Simulation summary

r²SCAN+U gives AgCo2CuF8 (space group Cmmm, no. 65) an energy above hull of 33 meV/atom, a states at Fermi level of 0.32 per eV per atom, an unenhanced Sommerfeld coefficient of 9.1 mJ/(mol K²) and a density of 4.97 g/cm³.
PBEsol+DMFT predicts that Ti3Zn (space group Pm-3n, no. 223) has an electronic heat capacity coefficient γ of 13.084 mJ/(mol K²).
r²SCAN gives NiPPu (space group P6_3/mmc, no. 194) an energy above hull of 0.0 meV/atom, a cohesive energy of 4.89 eV/atom, a states at Fermi level of 0.54 per eV per atom, an unenhanced Sommerfeld coefficient of 3.84 mJ/(mol K²), a density of 10.65 g/cm³ and a formation energy with spin-orbit coupling of -1.129 eV/atom.
r²SCAN predicts that MgAg2 (space group Cmcm) has an energy above hull of 20 meV/atom, a cohesive energy of 2.62 eV/atom, a states at Fermi level of 0.29 per eV per atom, an unenhanced Sommerfeld coefficient of 2.07 mJ/(mol K²) and a density of 7.50 g/cm³.
r²SCAN predicts that AlSnV4 (space group Cmmm, no. 65) has a cohesive energy of 4.45 eV/atom, a states at Fermi level of 0.82 per eV per atom, an unenhanced Sommerfeld coefficient of 11.58 mJ/(mol K²), a density of 6.32 g/cm³ and a formation energy with spin-orbit coupling of -0.198 eV/atom.
r²SCAN gives C3Zr4 (space group C2/m, no. 12) an energy above hull of 116 meV/atom, a cohesive energy of 7.33 eV/atom, a states at Fermi level of 0.32 per eV per atom, an unenhanced Sommerfeld coefficient of 5.18 mJ/(mol K²) and a density of 6.38 g/cm³.
r²SCAN+rVV10 predicts that MnSbSe3 (space group Pnma, no. 62) has an energy above hull of 9 meV/atom, a cohesive energy of 3.40 eV/atom, a states at Fermi level of 0.23 per eV per atom, an unenhanced Sommerfeld coefficient of 2.70 mJ/(mol K²), a density of 5.76 g/cm³ and a formation energy with spin-orbit coupling of -0.523 eV/atom.
r²SCAN+U predicts that MnNiO7P2 (space group C2, no. 5) has an isochoric heat capacity (50 K) of 26 J/(mol K), an isochoric heat capacity (100 K) of 74 J/(mol K), an isochoric heat capacity (200 K) of 141 J/(mol K), an isochoric heat capacity (298 K) of 180 J/(mol K), an isochoric heat capacity (600 K) of 238 J/(mol K) and an isochoric heat capacity (1000 K) of 260 J/(mol K).
r²SCAN gives ScMg3Pd12 (space group P4/mmm) an energy above hull of 8 meV/atom, a cohesive energy of 4.21 eV/atom, a states at Fermi level of 0.86 per eV per atom, an unenhanced Sommerfeld coefficient of 32.3 mJ/(mol K²) and a density of 9.45 g/cm³.
r²SCAN gives KTi3S6 (space group R-3) an energy above hull of 0.0 meV/atom, a cohesive energy of 4.89 eV/atom, a states at Fermi level of 0.45 per eV per atom, an unenhanced Sommerfeld coefficient of 10.6 mJ/(mol K²) and a density of 2.56 g/cm³.
r²SCAN gives CaTe2O5 (space group Pbcn) a vibrational entropy (50 K) of 24.8 J/(mol K), a vibrational entropy (100 K) of 67.2 J/(mol K), a vibrational entropy (200 K) of 141.6 J/(mol K), a vibrational entropy (298 K) of 200.0 J/(mol K), a vibrational entropy (600 K) of 321.6 J/(mol K) and a vibrational entropy (1000 K) of 419.2 J/(mol K).
r²SCAN+rVV10 gives Bi6MnTe10 (space group R-3m) a vibrational entropy (50 K) of 182 J/(mol K), a vibrational entropy (100 K) of 406 J/(mol K), a vibrational entropy (200 K) of 680 J/(mol K), a vibrational entropy (298 K) of 845 J/(mol K), a vibrational entropy (600 K) of 1139 J/(mol K) and a vibrational entropy (1000 K) of 1355 J/(mol K).
r²SCAN+rVV10 gives Ce5Sb3 (space group P6_3/mcm, no. 193) an energy above hull of 33 meV/atom, a cohesive energy of 4.80 eV/atom, a states at Fermi level of 0.58 per eV per atom, an unenhanced Sommerfeld coefficient of 10.88 mJ/(mol K²), a density of 7.14 g/cm³ and a formation energy with spin-orbit coupling of -1.036 eV/atom.
r²SCAN predicts that Mg2Pd3Sn3 (space group P6_3/mcm, no. 193) has an energy above hull of 103 meV/atom, a cohesive energy of 3.65 eV/atom, a states at Fermi level of 0.36 per eV per atom, an unenhanced Sommerfeld coefficient of 6.72 mJ/(mol K²), a density of 7.66 g/cm³ and a formation energy with spin-orbit coupling of -0.451 eV/atom.
PBEsol+DMFT predicts that S5Te3V2W2 (space group Pm, no. 6) (biaxially strained by -2.25% in the (100) plane) has an electronic heat capacity coefficient γ of 20.71 mJ/(mol K²).
r²SCAN gives Ba4GaNb3O12 (space group Im-3m) an energy above hull of 52 meV/atom, a cohesive energy of 6.22 eV/atom, a states at Fermi level of 0.24 per eV per atom, an unenhanced Sommerfeld coefficient of 11.4 mJ/(mol K²) and a density of 6.69 g/cm³.
r²SCAN gives La8RhPt5 (space group I-4) an energy above hull of 5 meV/atom, a cohesive energy of 5.72 eV/atom, a states at Fermi level of 1.05 per eV per atom, an unenhanced Sommerfeld coefficient of 34.7 mJ/(mol K²), a density of 9.56 g/cm³ and a formation energy with spin-orbit coupling of -1.031 eV/atom.
r²SCAN predicts that BaHP (space group R3m, no. 160) has a vibrational entropy (50 K) of 12.9 J/(mol K), a vibrational entropy (100 K) of 34.8 J/(mol K), a vibrational entropy (200 K) of 66.9 J/(mol K), a vibrational entropy (298 K) of 89.1 J/(mol K), a vibrational entropy (600 K) of 132.9 J/(mol K) and a vibrational entropy (1000 K) of 167.4 J/(mol K).
PET-OMAD-S (machine-learned potential) predicts that FeMn (space group P-6m2, no. 187) has an entropy at 298.15 K of 47.52 J/(mol K).
r²SCAN+rVV10 gives Cu2Te (space group C2/m, no. 12) an energy above hull of 12 meV/atom, a cohesive energy of 3.64 eV/atom, a states at Fermi level of 0.23 per eV per atom, an unenhanced Sommerfeld coefficient of 1.62 mJ/(mol K²), a density of 7.53 g/cm³ and a formation energy with spin-orbit coupling of -0.047 eV/atom. When Cu2Te (phase not stated) is measured, the cohesive energy is 3.18 eV per atom (heats of formation), the density is 7.27 g/cm³ and the formation enthalpy is -10 kcal/mol (298 K).
r²SCAN gives tau-B6Co21V2 an energy above hull of 40 meV/atom, a cohesive energy of 5.19 eV/atom, a states at Fermi level of 0.71 per eV per atom, an unenhanced Sommerfeld coefficient of 48.4 mJ/(mol K²) and a density of 8.37 g/cm³.
r²SCAN+rVV10 predicts that amorphous Si62B38 oxide (remark: a learned potential made the glass) has a vibrational entropy at 300 K of 1.67 k_B per atom and a zero-point energy of 114 meV/atom.
PET-OMAD-S (machine-learned potential) predicts that IrNb3 (space group Pm-3n, no. 223) has a mean linear thermal expansion coefficient at 300 K of 6.408 10⁻⁶/K, a mean Grüneisen parameter at 300 K of 1.666, a heat capacity at constant pressure at 300 K of 96.56 J/(mol K) and an entropy at 298.15 K of 143.04 J/(mol K).
r²SCAN predicts that InNiTiZn (space group F-43m, no. 216) has an energy above hull of 100 meV/atom, a cohesive energy of 3.53 eV/atom, a states at Fermi level of 0.49 per eV per atom, an unenhanced Sommerfeld coefficient of 4.60 mJ/(mol K²) and a density of 7.93 g/cm³.